r2SCAN run on Sc6Co5Pd (Cmmm) finished: nearest neighbours (Sc–Co) = 2.70 Å, nearest neighbours (Sc–Pd) = 2.78 Å
r²SCAN+rVV10 run on barium gadolinium copper telluride BaGdCuTe3 (Cmcm) finished: nearest neighbours (Cu–Te) = 2.64 Å, nearest neighbours (Gd–Te) = 3.04 Å, nearest neighbours (Ba–Te) = 3.46 Å
r²SCAN+rVV10 run on Sr2GeTe2S2 (P21/m) finished: nearest neighbours (Ge–S) = 2.23 Å, nearest neighbours (Ge–Te) = 2.55 Å, nearest neighbours (Sr–S) = 3.03 Å
r2SCAN run on ScTiZnGa intermetallic (F-43m) finished: nearest neighbours (Sc–Ga) = 2.81 Å, nearest neighbours (Ti–Zn) = 2.81 Å
r2SCAN run on Ti4ON (I41md) finished: nearest neighbours (Ti–N) = 2.06 Å, nearest neighbours (Ti–O) = 2.06 Å
r2SCAN run on Nb3Mo3Al2 intermetallic (R32) finished: nearest neighbours (Nb–Mo) = 2.53 Å, nearest neighbours (Mo–Al) = 2.81 Å
r2SCAN run on HfMn6Sn6 intermetallic (P6/mmm) finished: nearest neighbours (Mn–Sn) = 2.75 Å, nearest neighbours (Hf–Sn) = 2.99 Å
r²SCAN+rVV10 run on C18H16Cl2N4O2S2 (P-1) finished: nearest neighbours (C–Cl) = 1.73 Å
r2SCAN run on Ba3Pd2In9 intermetallic (Immm) finished: nearest neighbours (Pd–In) = 2.76 Å, nearest neighbours (In–In) = 2.98 Å, nearest neighbours (Ba–In) = 3.57 Å
r2SCAN run on hafnium iridium boride HfIr3B4 (P63/m) finished: nearest neighbours (B–B) = 1.75 Å, nearest neighbours (Ir–B) = 2.14 Å, nearest neighbours (Hf–B) = 2.59 Å
r2SCAN run on SrAl2O4 (Ama2) finished: nearest neighbours (Al–O) = 1.75 Å, nearest neighbours (Sr–O) = 2.52 Å
r2SCAN run on yttrium magnesium scandium sulfide YMgScS4 (Imma) finished: nearest neighbours (Mg–S) = 2.46 Å, nearest neighbours (Sc–S) = 2.59 Å, nearest neighbours (Y–S) = 2.71 Å
r2SCAN run on Ta2Nb8Rh intermetallic (C2/m) finished: nearest neighbours (Nb–Nb) = 2.77 Å, nearest neighbours (Nb–Rh) = 2.79 Å, nearest neighbours (Ta–Nb) = 2.79 Å
r2SCAN run on CaYCuSe2S (Cmcm) finished: nearest neighbours (Cu–S) = 2.37 Å, nearest neighbours (Cu–Se) = 2.44 Å, nearest neighbours (Y–S) = 2.78 Å, nearest neighbours (Ca–S) = 2.89 Å
r²SCAN+U run on nickel cobalt plutonium oxide NiCoPuO6 (P-31c) finished: nearest neighbours (Co–O) = 1.91 Å, nearest neighbours (Pu–O) = 2.01 Å, nearest neighbours (Ni–O) = 2.07 Å
r²SCAN+rVV10 run on C15H10F2O (P-1) finished: nearest neighbours (C–H) = 1.08 Å, nearest neighbours (C–O) = 1.23 Å, nearest neighbours (C–C) = 1.34 Å, nearest neighbours (C–F) = 1.35 Å
r²SCAN+rVV10 run on C5H6N4O4 (P21/c) finished: nearest neighbours (H–N) = 1.04 Å, nearest neighbours (C–H) = 1.08 Å, nearest neighbours (O–N) = 1.22 Å, nearest neighbours (N–N) = 1.37 Å
r²SCAN+rVV10 run on TlSbP2Se6 (P21) finished: nearest neighbours (P–Se) = 2.13 Å, nearest neighbours (Sb–Se) = 2.68 Å, nearest neighbours (Tl–Se) = 3.30 Å
r2SCAN run on Mg2ZnGa9 intermetallic (P4/mmm) finished: nearest neighbours (Ga–Ga) = 2.88 Å, nearest neighbours (Zn–Ga) = 2.88 Å, nearest neighbours (Mg–Ga) = 2.90 Å
r²SCAN+rVV10 run on SrCaNi intermetallic (P21/m) finished: nearest neighbours (Ni–Ni) = 2.34 Å, nearest neighbours (Ca–Ni) = 2.86 Å, nearest neighbours (Sr–Ni) = 3.06 Å
r²SCAN+rVV10 run on β-HfNI finished: nearest neighbours (Hf–N) = 2.13 Å, nearest neighbours (Hf–I) = 3.06 Å
r2SCAN run on BaAg6In6 (Immm) finished: nearest neighbours (Ag–Ag) = 2.88 Å, nearest neighbours (Ag–In) = 2.90 Å, nearest neighbours (In–In) = 2.98 Å, nearest neighbours (Ba–In) = 3.46 Å
r²SCAN+rVV10 run on Ba2Cu (C2/m) finished: nearest neighbours (Cu–Cu) = 2.49 Å, nearest neighbours (Ba–Cu) = 3.20 Å
r2SCAN run on Ca6GeSi2 (Immm) finished: nearest neighbours (Si–Si) = 2.42 Å, nearest neighbours (Ca–Si) = 2.97 Å, nearest neighbours (Ca–Ge) = 3.16 Å